Computed values

r2SCAN+D4 run on orthorhombic AcTe3 in No. 63 finished: conventional cell volume (Z = 4) = 549.3 Å³
r2SCANh run on tetragonal Na2HgO2 in No. 139 finished: unit-cell volume (Z = 2) = 151.8 Å³
hybrid DFT (HSE06) run on rhombohedral KBiHf2O6 in No. 146 finished: unit-cell volume (hexagonal axes, 30 atoms) = 418.6 Å³
r2SCAN+rVV10 run on tetragonal InGa2Te4 in No. 111 finished: cell volume (7 atoms) = 230.0 Å³, volume per atom = 32.85 Å³
DFT (r2SCAN) run on orthorhombic Gd2ZrO5 in No. 63 finished: unit cell volume (32 atoms) = 517.4 Å³
DFT (PBEsol) run on orthorhombic V3RuCo2Si3 in No. 44 finished: unit cell volume = 249.3 Å³, number of formula units Z = 2
DFT (r2SCAN) run on zinc-blende germanium carbide finished: unit cell volume = 95.31 Å³, number of formula units Z = 4, volume per atom = 11.91 Å³
DFT (PBE) run on orthorhombic disodium chromate in No. 63 (remark: doubtful) finished: unit cell volume (Z = 4) = 401.7 Å³
DFT (r2SCAN) run on monoclinic Ba3Zn2Pb4 in No. 12 finished: cell volume V (Z = 2) = 624.9 Å³, volume per atom = 34.72 Å³
DFT (r2SCAN) run on monoclinic Sc8As4Se3 in No. 12 finished: unit cell volume (30 atoms) = 639.6 Å³, volume per atom = 21.32 Å³
SevenNet-0 (machine-learned potential) run on K2BiRuO6 in Fm-3m finished: unit cell volume (40 atoms) = 591.4 Å³
PET-OMat-S (machine-learned potential) run on tetragonal Ag2CdVTe4 in No. 121 finished: unit-cell volume (Z = 2) = 518.9 Å³
vdW-DF-cx run on rhombohedral gallium monosulfide (GaS) in No. 166 finished: unit cell volume (hexagonal axes) = 263.6 Å³, number of formula units Z = 6
hybrid DFT (HSE06) run on rhombohedral InGa4N3As2 in No. 160 finished: cell volume V (hexagonal axes) = 492.7 Å³, number of formula units Z = 3
DFT (r2SCAN) run on tetragonal tantalum disilicide (TaSi2) in No. 129 finished: unit-cell volume = 92.11 Å³, number of atoms in the cell = 6, volume per atom = 15.35 Å³
DFT (r2SCAN) run on tetragonal Y2Ni3InGe4 in No. 115 finished: conventional cell volume (Z = 1) = 171.3 Å³, volume per atom = 17.13 Å³
DFT (r2SCAN) run on Zr3AuIn2 in P4/mmm finished: conventional cell volume (6 atoms) = 126.5 Å³
r2SCAN+rVV10 run on monoclinic Sc2GeTe4 in No. 12 finished: conventional cell volume = 413.8 Å³, number of atoms in the cell = 14
DFT (r2SCAN) run on SrNb2 in I4/mmm finished: unit cell volume = 538.4 Å³, number of formula units Z = 6
DFT (r2SCAN) run on monoclinic LaAsS2 in No. 8 finished: cell volume V (16 atoms) = 496.3 Å³
DFT (PBEsol) run on β1-Cu3Al in Fm-3m finished: volume of the unit cell (Z = 4) = 192.4 Å³, volume per atom = 12.03 Å³
DFT (r2SCAN) run on monoclinic In2TaNbO8 in No. 3 finished: unit cell volume (12 atoms) = 145.1 Å³
SCAN+rVV10 run on monoclinic Ga2S3 in Cc finished: cell volume (20 atoms) = 429.1 Å³
rVV10 run on C3Br5AuClN in P21/m (remark: doubtful: the cell's symmetry or starting geometry may have kept it from a lower structure) finished: unit cell volume = 540.3 Å³, number of formula units Z = 2
hybrid DFT (HSE06) run on chalcopyrite magnesium silicon arsenide finished: volume of the unit cell (Z = 4) = 374.7 Å³, volume per atom = 23.42 Å³
SevenNet-0 (machine-learned potential) run on L10 CoNi in P4/mmm finished: conventional cell volume (Z = 1) = 21.63 Å³
DFT (r2SCAN) run on Ca2IrZn3Ge4 in P-4m2 finished: cell volume (10 atoms) = 186.4 Å³
PET-OMat-S (machine-learned potential) run on tetragonal MgHfZn in No. 107 finished: volume of the conventional unit cell (Z = 2) = 115.6 Å³
PET-OMat-S+D3(BJ) (machine-learned potential) run on monoclinic C7H5IO2 in No. 4 finished: unit cell volume (30 atoms) = 345.6 Å³
r2SCAN+U run on CsVF4 in P2/c finished: unit cell volume = 397.2 Å³, number of formula units Z = 4
r2SCAN+rVV10 run on tetragonal NaAg2PS4 in No. 121 finished: unit cell volume = 332.2 Å³, number of formula units Z = 2
r2SCAN+rVV10 run on Rb3K2InI6 in C2/m finished: volume of the unit cell (Z = 2) = 1092 Å³, volume per atom = 45.50 Å³